Calculated properties

r²SCAN+rVV10 gives AgSCl5 (#74) an electron mass within layers of 0.33 m_e, an electron density of states mass of 2.4 m_e, an effective density of conduction states at 300 K of 9.2e+19 per cm³, a distance to the next conduction band of 0.15 eV, a hole mass of 2.4 m_e and a hole mass within layers of 2.2 m_e.

r²SCAN+rVV10 gives HgPoI (#12) an electron mass within layers of 0.11 m_e, an electron density of states mass of 0.24 m_e, an effective density of conduction states at 300 K of 2.9e+18 per cm³, a distance to the next conduction band of 0.88 eV, a hole mass of 0.35 m_e and a hole mass within layers of 0.26 m_e.

r²SCAN+rVV10 predicts that RbNpH2Br8 (P-1) has an electron mass within layers of 12 m_e, an electron density of states mass of 11 m_e, an effective density of conduction states at 300 K of 8.6e+20 per cm³, a distance to the next conduction band of its spin of 0.00 eV, a hole mass of 8.6 m_e and a hole mass within layers of 5.8 m_e.

r²SCAN+rVV10 predicts that C20H20MnN2O8 (P-1) has an electron mass within layers of 3.4 m_e, an electron density of states mass of 3.6 m_e, an effective density of conduction states at 300 K of 1.7e+20 per cm³, a distance to the next conduction band of its spin of 1.20 eV, a distance to the conduction bottom of the other spin of 0.05 eV and a hole mass of 41 m_e.

r²SCAN+rVV10 gives SeAt (#2) an electron mass within layers of 0.27 m_e, an electron density of states mass of 1.6 m_e, an effective density of conduction states at 300 K of 5.2e+19 per cm³, a distance to the next conduction band of 0.75 eV, a hole mass of 0.17 m_e and a hole mass within layers of 0.12 m_e.